Computed values

## rhombohedral Ba2C (space group R-3m)
r2SCAN+D3(BJ) results
unit-cell volume (hexagonal axes): 322.0 Å³
number of formula units Z: 3

## trigonal Cd3Zn3S4Se2 (space group P3m1)
PET-OMAD-S (machine-learned potential) results
unit-cell volume: 275.4 Å³
number of formula units Z: 1

## monoclinic TiIrSi2 (space group P21/m)
PET-MAD-S 1.6 (machine-learned potential) results
unit-cell volume (8 atoms): 113.1 Å³
volume per atom: 14.13 Å³

## trigonal Pb3SSe2 (space group P-3m1)
vdW-DF3-opt2 results
unit-cell volume: 169.3 Å³
number of formula units Z: 1
volume per atom: 28.21 Å³

## HfO2 (space group R-3)
SCAN results
unit-cell volume (hexagonal axes, 54 atoms): 663.1 Å³
volume per atom: 12.28 Å³

## monoclinic C4H18B12 (space group C2/c)
r2SCAN+rVV10 results
unit-cell volume: 1142 Å³
number of atoms in the cell: 136
volume per atom: 8.400 Å³

## W2VSi3 (space group Cm)
PET-OMAD-S (machine-learned potential) results
unit-cell volume: 166.0 Å³
number of formula units Z: 2

## orthorhombic FePb (space group Cmmm)
HSE06 results
unit-cell volume: 258.8 Å³
number of formula units Z: 6

## tetragonal Cd2CaN2 (space group I4/mmm)
PBEsol results
unit-cell volume: 160.4 Å³
number of formula units Z: 2

## trigonal Rb3CeU2O9 (space group P3m1)
r2SCAN+U results
unit-cell volume: 247.2 Å³
number of formula units Z: 1

## cubic Sc2RuCu (space group Fm-3m)
r2SCAN+SOC results
unit-cell volume (16 atoms): 264.5 Å³

## orthorhombic TiGeSi (space group Fdd2)
MACE-MPA-0 (machine-learned potential) results
unit-cell volume: 360.5 Å³
number of formula units Z: 8